At the optB88-vdW level, HfTaC2 in R-3m shows a conventional cell volume (hexagonal axes) of 140.1 Å³ and a number of formula units Z of 3. According to r2SCAN, PaMnH6 in #166 has a conventional cell volume (hexagonal axes) of 168.2 Å³, a number of atoms in the cell of 24 and a volume per atom of 7.010 Å³. At the Tersoff (force field) level, wurtzite GaN in P63mc shows a conventional cell volume of 45.52 Å³ and a number of formula units Z of 2. At the PET-OMAD-S+D3(BJ) (machine-learned potential) level, Ag2GaBTeSe3 in #1 shows a conventional cell volume of 172.0 Å³ and a number of formula units Z of 1. According to PET-OMat-S (machine-learned potential), PbCdS2 in #8 has a conventional cell volume (Z = 6) of 572.8 Å³ and a volume per atom of 23.87 Å³. According to r2SCAN, Yb2PdCu2Zn4 in #12 has a conventional cell volume of 298.3 Å³ and a number of atoms in the cell of 18. At the r²SCANh level, GdAs in Fm-3m shows a conventional cell volume (8 atoms) of 204.5 Å³. According to r2SCAN, AsTeS2 in #1 has a conventional cell volume of 253.7 Å³ and a number of formula units Z of 2. According to r2SCAN, NbCrSi in #189 has a conventional cell volume of 132.0 Å³, a number of formula units Z of 3 and a volume per atom of 14.67 Å³. At the WC level, RbCs2TeF in #123 shows a conventional cell volume (5 atoms) of 183.0 Å³. According to r2SCAN, ZrNbGa2Al2 in #12 has a conventional cell volume of 407.3 Å³ and a number of atoms in the cell of 24. At the r²SCAN+rVV10 level, Sb2PoTe2 in #166 shows a conventional cell volume (hexagonal axes) of 503.0 Å³ and a number of atoms in the cell of 15. According to EAM (force field), AuCuAg2 in #123 has a conventional cell volume (Z = 1) of 63.10 Å³. At the PBEsol level, In3Ga2AlAsN5 in #156 shows a conventional cell volume of 359.4 Å³, a number of formula units Z of 2 and a volume per atom of 14.98 Å³. According to PBE0, montebrasite (LiAl(PO4)(OH)) has a conventional cell volume of 161.3 Å³, a number of atoms in the cell of 18 and a volume per atom of 8.960 Å³. According to SevenNet-l3i5 (machine-learned potential), CaMg2Pt in #63 has a conventional cell volume of 367.9 Å³, a number of formula units Z of 4 and a volume per atom of 22.99 Å³.